Computed values

compound; space group; theory; net moment per formula unit [μB]
B1 Fe1 O4 Pb1; Pnma, no. 62; DFT-r2SCAN; 0.00